Computed values

HgBa2Ca2Zn3O8 in P4/mmm | DFT-PBEsol | volume of the unit cell 239.4 Å³ | number of atoms in the cell 16